DFT results

Within PET-OMat-S (machine-learned potential), wurtzite indium monoantimonide (+1.5% uniaxial strain along [0001], other dimensions held) is found to have a lowest Γ-point phonon frequency excluding acoustic modes (imaginary reported as negative) of 30.01 cm^-1.
Within PBE0, Cs2CdCl2Br2 (I4/mmm) is found to have a lowest Γ-point phonon frequency excluding acoustic modes (imaginary reported as negative) of 37.85 cm^-1.
hexagonal Zr6GaZn (P-6m2, no. 187) was studied in DFT-PBEsol, where its lowest Γ-point phonon frequency excluding acoustic modes (imaginary reported as negative) equals 72.79 cm^-1.
Within DFT-PBEsol, Ca2Cu3Sb (R-3m) is found to have a lowest Γ-point phonon frequency excluding acoustic modes (imaginary reported as negative) of 99.02 cm^-1, a phonon-limited basal-plane resistivity at 300 K of 40.60 uOhm cm, a phonon-limited resistivity along the c axis at 300 K of 15.92 uOhm cm, a λ_ep of 0.376 and an electronic mean free path at T = 300 K of 6.444 nm.
Within DFT-PBEsol, tetragonal V2Ir3 (I4/mmm, no. 139) is found to have a lowest Γ-point phonon frequency excluding acoustic modes (imaginary reported as negative) of 71.57 cm^-1.
Within DFT-PBEsol, trigonal InMnGaF6 (P312, no. 149) (-3% biaxial strain in the (0001) plane) is found to have a lowest Γ-point phonon frequency excluding acoustic modes (imaginary reported as negative) of 52.49 cm^-1.
Within DFT-PBEsol, rhombohedral BeZnSeTe (R3m, no. 160) is found to have a lowest Γ-point phonon frequency excluding acoustic modes (imaginary reported as negative) of 35.92 cm^-1.
orthorhombic CdPtSn2O6 (Cmmm, no. 65) (+1.5% uniaxial strain along [001], other dimensions held) was studied in DFT-PBEsol, where its lowest Γ-point phonon frequency excluding acoustic modes (imaginary reported as negative) equals 57.94 cm^-1.
Within PET-OMAD-S+D3(BJ) (machine-learned potential), berndtite (stannic sulfide) (P-3m1, no. 164) (+0.75% shear strain between [0001] and [11-20]) (remark: doubtful: it relaxed to a cell whose proportions differ from the given one's by over 8%) is found to have a lowest Γ-point phonon frequency excluding acoustic modes (imaginary reported as negative) of 210.2 cm^-1.
rhombohedral In3BAsSb3 (R3m, no. 160) was studied in MACE-MPA-0 (machine-learned potential), where its lowest Γ-point phonon frequency excluding acoustic modes (imaginary reported as negative) equals 30.20 cm^-1.
hexagonal niobium monoselenide (P-6m2, no. 187) was studied in DFT-r2SCAN, where its lowest Γ-point phonon frequency excluding acoustic modes (imaginary reported as negative) equals 256.7 cm^-1.
Within DFT-r2SCAN, triclinic CuAuCdGeS3Te (P1, no. 1) (at 4 GPa) is found to have a lowest Γ-point phonon frequency excluding acoustic modes (imaginary reported as negative) of 38.34 cm^-1.